Calculated properties

formula & space group & functional & maximum TSM electromechanical coupling k² [%] & largest thin-film piezoelectric coefficient e$_{31}$,f [C/m²] & max. energy harvesting FoM [GPa] \\
\hline
Y3RuO7 & C2221 & r2SCAN and HSE06 & 0.1 & 0.20 & 0.1 \\
monoclinic CuAl$_2$CrTi$_2$S$_8$ & Cm & r2SCAN+U and HSE06 & 0.6 & 0.30 & 0.77 \\